Crystal, Space group, Functional, Result
Os₄Al₁₃, C2/m, r²SCAN, unit cell volume 519.2 Å³; number of atoms in the cell 34; volume per atom 15.27 Å³
LaBiTeO₆, P2₁2₁2₁, r²SCAN, unit cell volume (Z = 4) 535.3 Å³; volume per atom 14.87 Å³
LaNb₃O₆, P6₃22, r²SCAN, unit cell volume (Z = 2) 272.8 Å³
HfAu₈, I4/mmm, r²SCAN, unit cell volume (18 atoms) 322.2 Å³; volume per atom 17.90 Å³